DFT results

| crystal | space group | functional | result |
|---|---|---|---|
| Cu₂HfSc₃ | P4/mmm | DFT (PBEsol) | volume of the unit cell (Z = 1) 110.3 Å³ |
| La2Pd3Ga7 | P-6m2 | r2SCAN meta-GGA | cell volume (Z = 1) 222.7 Å³ |
| rhodium diantimonide (RhSb₂) | Pnnm | r2SCAN+rVV10 | cell volume (6 atoms) 131.9 Å³ |
| Cd₇GeMg₁₄Se₃₄Zn₁₄ | Cm | HSEsol | unit-cell volume 3457 Å³; number of atoms in the cell 140 |
| As₆Ga₇Sb | R3m | BEEF-vdW | unit cell volume (hexagonal axes, Z = 3) 1052 Å³ |
| cubic barium metastannate | Pm-3m | SevenNet-l3i5 (machine-learned potential) | unit cell volume (Z = 1) 73.43 Å³; volume per atom 14.69 Å³ |
| Ni₃Sc₅ | Pnma | r2SCAN meta-GGA | conventional cell volume (32 atoms) 576.3 Å³ |
| MoTcRh2 | I-4m2 | r2SCAN meta-GGA | unit cell volume 113.8 Å³; number of formula units Z 2 |
| calcium subnitride (Ca₂N) | R-3m | r2SCANh | unit cell volume (hexagonal axes, Z = 3) 216.2 Å³; volume per atom 24.02 Å³ |
| Ga2AlNSb2 | Imm2 | r2SCAN meta-GGA | cell volume 254.6 Å³; number of formula units Z 2 |
| dimagnesium silicate (Mg₂SiO₄) | I-42d | PET-OMAD-S (machine-learned potential) | cell volume (28 atoms) 311.2 Å³ |
| Co₂Si₂Zr | I4/mmm | DFT (PBE) | unit cell volume 136.6 Å³; number of atoms in the cell 10 |